Calculated properties

| Compound | Symmetry | System | Theory | Result |
|---|---|---|---|---|
| Rb2WCl6 | C2/m, #12 | - | r2SCAN+U+rVV10 | vibrational free energy at 50 K 25 meV per atom; vibrational free energy at 100 K 18 meV per atom; vibrational free energy at 200 K -8 meV per atom; vibrational free energy at 298 K -45 meV per atom; vibrational free energy at 600 K -203 meV per atom; vibrational free energy at 1000 K -471 meV per atom |
| TaPd2Pt | I-4m2, #119 | - | DFT (r2SCAN) | electric field gradient (EFG) V_zz at tantalum nuclei -6.97 ×10²¹ V/m²; EFG asymmetry (Ta) 0.00; size of the Ta NMR quadrupolar coupling C_Q 534 MHz; highest ν_NQR(Ta) 115 MHz |
| nickel monoaluminide | R-3, #148 | - | DFT (r2SCAN) | unscreened plasma energy of the conduction electrons 2.53 eV; lowest principal unscreened plasma frequency 2.20 eV; position of the lowest plasmon resonance 18.99 eV; solar absorptance of an opaque sample 45 %; daylight transmittance of a 10 nm film 28 %; energy width ΔE of the hyperbolic window 0.00 eV |
| KAl(CN2)2 | I-42d, #122 | - | hybrid DFT (HSE06) | calculated E_g^dir 6.30 eV |
| niobium indium carbide MAX phase | P63/mmc, #194 | - | DFT (r2SCAN) | maximum phonon frequency 624 cm⁻¹; mean phonon frequency 274 cm⁻¹; Debye temp. (from avg. phonon frequency) 525 K; largest phonon band gap 297 cm⁻¹; vibrational energy at 0 K 50.9 meV per atom; specific heat capacity at constant volume c_V (T = 298 K) 0.268 J/(g K) |
| brannerite-type magnesium metavanadate | - | at T = 300 K | DFT (r2SCAN) | median heat-carrier MFP 6.3 nm; median group speed of heat-conducting phonon modes 3.4 km/s; median heat-carrier lifetime 2.1 ps |
| NpI2Br2 | P2/m, #10 | - | r2SCAN+rVV10 | separation of the two highest valence bands in the VBM spin channel 0.02 eV |
| Sc3Au2In3 | P-62m, #189 | - | DFT (r2SCAN) | size of the In NMR quadrupolar coupling C_Q 152 MHz; highest ν_NQR(In) 25.3 MHz |
| GaAl3N4 | P-43m, #215 | Fe_Ga center | r2SCAN with HSE06 band edges | full width at half maximum of the emission band at 300 K for electron capture at charge +1 0.54 eV |
| TaNb3N4 | P-6, #174 | - | DFT (r2SCAN) | shear modulus of elasticity 183 GPa; Young modulus 458 GPa |
| MgRh3B | C2, #5 | Cd_Mg center, 1 of 6 replaced | hybrid DFT (HSE06) | substitutional energy 1.03 eV |
| YAg2SbS4 | P2/m, #10 | p-type carriers | HSE06+SOC | peak thermoelectric power factor per relaxation time at 300 K 21 ×10¹⁰ W/(m K² s); peak thermoelectric power factor per relaxation time at 600 K 57 ×10¹⁰ W/(m K² s); peak thermoelectric power factor per relaxation time at 900 K 91 ×10¹⁰ W/(m K² s) |
| Ca2MgBi2 | Cmc21, #36 | - | r2SCAN+rVV10 and r2SCAN | largest thickness-shear coupling k² 19.0 %; maximum clamped-film piezoelectric constant e_31,f 1.28 C/m2; max. energy harvesting FoM 7.0 GPa |
| Mn4O7 | P-1, #2 | - | r2SCAN+U | stiffness matrix element C24 -41.1 GPa; stiffness matrix element C25 -12.5 GPa; stiffness matrix element C26 -24.8 GPa; stiffness matrix element C34 -13.0 GPa; stiffness matrix element C35 6.4 GPa; stiffness matrix element C36 3.2 GPa |
| Fm-3m BaS(100) on P21/c La2SiO5(010) | - | - | r2SCAN+rVV10 | W_sep 0.627 J/m²; shortest interatomic distance across the interface 2.63 Å; interfacial dipole energy -0.286 eV |
| Cu3SbSe4 | Pmn21, #31 | - | DFT (r2SCAN) | ρ × λ (worst axis) 142 ×10⁻¹⁶ Ω m² |
| BaAg2MnV2O8 | P-3, #147 | (0001) surface plane | r2SCAN+U | E_surf 0.63 J/m² |
| Ni2GaO4 | Fd-3m, #227 | neutral V_Ga center, Ga-rich | r2SCAN+U | energy of formation 6.72 eV |
| PuHCl5 | C2/c, #15 | - | r2SCAN+rVV10 | calculated E_g^dir 1.26 eV; calculated energy gap including spin-orbit interaction 1.06 eV |
| Ba2AuGa2 | C2/c, #15 | - | DFT (r2SCAN) | mean Bader basin volume V_Bader of Ba 29.7 Å3; mean Bader basin volume V_Bader of Au 32.9 Å3; mean Bader basin volume V_Bader of Ga 26.3 Å3 |
| LaScPt2Zn | I-4m2, #119 | - | DFT (r2SCAN) | mean Bader basin volume V_Bader of La 21.6 Å3; mean Bader basin volume V_Bader of Sc 11.1 Å3; mean Bader basin volume V_Bader of Pt 27.5 Å3; mean Bader basin volume V_Bader of Zn 16.4 Å3 |
| hexagonal CdSe(10-10)/SrSiO3(10-1) heterointerface | - | - | r2SCAN+rVV10 with HSE06 band edges | valence band offset E_v(CdSe) − E_v(SrSiO3) 2.23 eV; conduction band offset E_c(CdSe) − E_c(SrSiO3) -2.77 eV |
| Ni2Co4Al3 | P-3m1, #164 | - | DFT (r2SCAN) | net spin moment 0.73 μ_B/atom |
| HfZrPd6 | P63/mmc, #194 | - | DFT (r2SCAN) | Hf 5d PDOS per atom integrated over occupied states 2.7; occupied Hf 5d band center relative to the Fermi level -3.65 eV; Zr 4d PDOS per atom integrated over occupied states 2.8; occupied Zr 4d band center relative to the Fermi level -3.49 eV; Pd 4d PDOS per atom integrated over occupied states 9.3; occupied Pd 4d band center relative to the Fermi level -3.69 eV |